First-principles data

## Ag$_{3}$MoCl$_{7}$ (Cm, No. 8)
r2SCAN+U+rVV10 results
field gradient Vzz (Mo): -7.34 ×10²¹ V/m²
field gradient's asymmetry (Mo): 0.69
quadrupole coupling size (Mo): 3.90 MHz
highest NQR line (Mo): 1.09 MHz

## La6Ag2Au (P-3m1)
r2SCAN results
field gradient Vzz (Ag): 3.18 ×10²¹ V/m²
field gradient's asymmetry (Ag): 0.00

## RhS$_{2}$O$_{6}$F$_{2}$ (P-1, No. 2)
r2SCAN+rVV10 results
field gradient Vzz (Rh): -12.4 ×10²¹ V/m²
field gradient's asymmetry (Rh): 0.06
field gradient Vzz (S): 7.63 ×10²¹ V/m²
field gradient's asymmetry (S): 0.35
quadrupole coupling size (S): 12.8 MHz
highest NQR line (S): 6.53 MHz

## Ra$_{2}$CaRuO$_{6}$ (Fm-3m, No. 225)
r2SCAN results
field gradient Vzz (Ra): -4.73 ×10²¹ V/m²
field gradient's asymmetry (Ra): 0.00
field gradient Vzz (Ca): -0.21 ×10²¹ V/m²
field gradient's asymmetry (Ca): 0.00
quadrupole coupling size (Ca): 0.203 MHz
highest NQR line (Ca): 0.044 MHz

## K$_{3}$PaTe$_{8}$ (I-42m, No. 121)
r2SCAN+rVV10 results
field gradient Vzz (Pa): -10.3 ×10²¹ V/m²
field gradient's asymmetry (Pa): 0.00

## KCaSnCl$_{5}$ (C2/c, No. 15)
r2SCAN+rVV10 results
field gradient Vzz (K): 1.41 ×10²¹ V/m²
field gradient's asymmetry (K): 0.36
quadrupole coupling size (K): 2.05 MHz
highest NQR line (K): 1.05 MHz
field gradient Vzz (Ca): 1.61 ×10²¹ V/m²
field gradient's asymmetry (Ca): 0.98

## LaAg$_{2}$In$_{2}$ (I4/mmm, No. 139)
r2SCAN results
field gradient Vzz (La): 6.45 ×10²¹ V/m²
field gradient's asymmetry (La): 0.00
quadrupole coupling size (La): 32.1 MHz
highest NQR line (La): 6.88 MHz
field gradient Vzz (Ag): -2.92 ×10²¹ V/m²
field gradient's asymmetry (Ag): 0.00

## NaScGa$_{2}$I$_{6}$ (R3, No. 146)
r2SCAN+rVV10 results
field gradient Vzz (Na): 0.056 ×10²¹ V/m²
field gradient's asymmetry (Na): 0.00
quadrupole coupling size (Na): 0.142 MHz
highest NQR line (Na): 0.071 MHz
field gradient Vzz (Sc): -0.054 ×10²¹ V/m²
field gradient's asymmetry (Sc): 0.00

## Hf$_{3}$Co$_{2}$Zn (P4/mmm, No. 123)
r2SCAN results
field gradient Vzz (Co): -0.55 ×10²¹ V/m²
field gradient's asymmetry (Co): 0.00
quadrupole coupling size (Co): 5.55 MHz
highest NQR line (Co): 1.19 MHz
field gradient Vzz (Zn): 0.85 ×10²¹ V/m²
field gradient's asymmetry (Zn): 0.00

## TiNbTe$_{4}$ (P2/m, No. 10)
r2SCAN+rVV10 results
field gradient Vzz (Ti): -3.47 ×10²¹ V/m²
field gradient's asymmetry (Ti): 0.20
quadrupole coupling size (Ti): 20.7 MHz
highest NQR line (Ti): 4.42 MHz
field gradient Vzz (Nb): -7.19 ×10²¹ V/m²
field gradient's asymmetry (Nb): 0.18

## Ba$_{3}$Pd$_{2}$Ag$_{7}$ (R-3m, No. 166)
r2SCAN results
field gradient Vzz (Pd): -5.27 ×10²¹ V/m²
field gradient's asymmetry (Pd): 0.00
quadrupole coupling size (Pd): 84.2 MHz
highest NQR line (Pd): 25.3 MHz

## CaCuAl (P-62m, No. 189)
r2SCAN results
field gradient Vzz (Ca): 1.17 ×10²¹ V/m²
field gradient's asymmetry (Ca): 0.44
quadrupole coupling size (Ca): 1.15 MHz
highest NQR line (Ca): 0.242 MHz
field gradient Vzz (Al): -0.27 ×10²¹ V/m²
field gradient's asymmetry (Al): 0.35

## Na2PbP2O7 (P-1)
r2SCAN results
field gradient Vzz (Pb): -20.2 ×10²¹ V/m²
field gradient's asymmetry (Pb): 0.09

## Ba$_{2}$YPtO$_{6}$ (Fm-3m, No. 225)
r2SCAN results
field gradient Vzz (Ba): 0.00 ×10²¹ V/m²
field gradient Vzz (Y): 0.00 ×10²¹ V/m²
field gradient Vzz (Pt): 0.00 ×10²¹ V/m²
field gradient Vzz (O): 9.80 ×10²¹ V/m²
field gradient's asymmetry (O): 0.00
quadrupole coupling size (O): 6.07 MHz

## Sc$_{3}$C$_{2}$F (Immm, No. 71)
r2SCAN results
field gradient Vzz (C): -0.40 ×10²¹ V/m²
field gradient's asymmetry (C): 0.86
field gradient Vzz (F): -0.37 ×10²¹ V/m²
field gradient's asymmetry (F): 0.95

## Am$_{2}$Bi (I4/mmm, No. 139)
r2SCAN+rVV10 results
field gradient Vzz (Bi): -1.86 ×10²¹ V/m²
field gradient's asymmetry (Bi): 0.00
quadrupole coupling size (Bi): 19.0 MHz
highest NQR line (Bi): 3.17 MHz

## Li$_{2}$Pd (P6/mmm, No. 191)
r2SCAN results
field gradient Vzz (Li): 0.02 ×10²¹ V/m²
field gradient Vzz (Pd): -7.77 ×10²¹ V/m²
field gradient's asymmetry (Pd): 0.00
quadrupole coupling size (Pd): 124 MHz
highest NQR line (Pd): 37.2 MHz

## HgCdNiF$_{6}$ (P-31c, No. 163)
r2SCAN+U results
field gradient Vzz (Cd): 3.53 ×10²¹ V/m²
field gradient's asymmetry (Cd): 0.00
field gradient's asymmetry (Ni): 0.00

## CuAg$_{2}$Zn$_{6}$ (C2/c, No. 15)
r2SCAN results
field gradient Vzz (Cu): -2.34 ×10²¹ V/m²
field gradient's asymmetry (Cu): 0.75
quadrupole coupling size (Cu): 12.5 MHz
highest NQR line (Cu): 6.79 MHz
field gradient Vzz (Ag): 2.40 ×10²¹ V/m²
field gradient's asymmetry (Ag): 0.53

## Ba6Au3Bi (P21/m)
r2SCAN results
field gradient Vzz (Bi): -11.8 ×10²¹ V/m²
field gradient's asymmetry (Bi): 0.25
quadrupole coupling size (Bi): 120 MHz
highest NQR line (Bi): 19.9 MHz

## CuMgPtO$_{4}$ (Imma, No. 74)
r2SCAN+U results
field gradient Vzz (Cu): -14.8 ×10²¹ V/m²
field gradient's asymmetry (Cu): 0.09
quadrupole coupling size (Cu): 78.5 MHz
highest NQR line (Cu): 39.3 MHz
field gradient Vzz (Mg): 0.31 ×10²¹ V/m²
field gradient's asymmetry (Mg): 0.79

## Mg$_{3}$Pt$_{2}$Sn (Pmc2$_{1}$, No. 26)
r2SCAN results
field gradient Vzz (Sn): 7.91 ×10²¹ V/m²
field gradient's asymmetry (Sn): 0.19

## AgGa$_{2}$Se$_{4}$ (P-42m, No. 111)
r2SCAN+rVV10 results
field gradient Vzz (Ag): -4.16 ×10²¹ V/m²
field gradient's asymmetry (Ag): 0.00
field gradient Vzz (Ga): 1.76 ×10²¹ V/m²
field gradient's asymmetry (Ga): 0.05
quadrupole coupling size (Ga): 7.26 MHz
highest NQR line (Ga): 3.63 MHz

## Nb2PdPt3 (Pmm2)
r2SCAN results
field gradient Vzz (Pd): 3.78 ×10²¹ V/m²
field gradient's asymmetry (Pd): 0.20
quadrupole coupling size (Pd): 60.4 MHz
highest NQR line (Pd): 18.0 MHz

## Ag$_{4}$BeCl$_{6}$ (Cc, No. 9)
r2SCAN+rVV10 results
field gradient Vzz (Be): 0.081 ×10²¹ V/m²
field gradient's asymmetry (Be): 0.62
quadrupole coupling size (Be): 0.103 MHz
highest NQR line (Be): 0.055 MHz

## Ni2Pd6Pt (C2/m)
r2SCAN results
field gradient Vzz (Ni): 2.51 ×10²¹ V/m²
field gradient's asymmetry (Ni): 0.32
quadrupole coupling size (Ni): 9.81 MHz
highest NQR line (Ni): 4.99 MHz

## Mg$_{3}$Ag$_{2}$Zn$_{4}$ (C2/m, No. 12)
r2SCAN results
field gradient Vzz (Ag): -4.07 ×10²¹ V/m²
field gradient's asymmetry (Ag): 0.73

## Zr2RhAl3 (R-3m)
r2SCAN results
field gradient Vzz (Zr): -0.26 ×10²¹ V/m²
field gradient's asymmetry (Zr): 0.00
quadrupole coupling size (Zr): 1.11 MHz
highest NQR line (Zr): 0.332 MHz
field gradient Vzz (Rh): 4.81 ×10²¹ V/m²
field gradient's asymmetry (Rh): 0.00

## SrAuZn$_{2}$Si (Imm2, No. 44)
r2SCAN results
field gradient Vzz (Sr): 1.08 ×10²¹ V/m²
field gradient's asymmetry (Sr): 0.69
quadrupole coupling size (Sr): 7.93 MHz
highest NQR line (Sr): 1.27 MHz
field gradient Vzz (Si): 1.78 ×10²¹ V/m²
field gradient's asymmetry (Si): 0.51

## TlSrMnCl$_{5}$ (C2/c, No. 15)
r2SCAN+U+rVV10 results
field gradient Vzz (Tl): 14.0 ×10²¹ V/m²
field gradient's asymmetry (Tl): 0.34
field gradient Vzz (Sr): -5.69 ×10²¹ V/m²
field gradient's asymmetry (Sr): 0.06
quadrupole coupling size (Sr): 42.0 MHz
highest NQR line (Sr): 6.99 MHz

## K$_{2}$TlNiF$_{6}$ (R-3, No. 148)
r2SCAN+U results
field gradient Vzz (Ni): 0.36 ×10²¹ V/m²
field gradient's asymmetry (Ni): 0.01
quadrupole coupling size (Ni): 1.41 MHz
highest NQR line (Ni): 0.705 MHz

## Sc$_{9}$InAl$_{2}$ (P4/mmm, No. 123)
r2SCAN results
field gradient Vzz (In): 1.25 ×10²¹ V/m²
field gradient's asymmetry (In): 0.00
quadrupole coupling size (In): 23.3 MHz
highest NQR line (In): 3.88 MHz
field gradient Vzz (Al): -0.13 ×10²¹ V/m²
field gradient's asymmetry (Al): 0.00